First-principles data

| crystal | space group | case | method | calculated band gap [eV] | experimental value |
|---|---|---|---|---|---|
| rhombohedral bismuth | - | [1-100]–[11-20] shear strain: +1.5% | HSE06 hybrid DFT | 0.00 | unstrained Bi (R-3m): smallest direct gap = 0.01 eV (0 K, L-point gap of a semimetal, indirect band overlap) |
| MoTi3NiSi7 | Pmm2, orthorhombic | - | optPBE-vdW | 0.00 | - |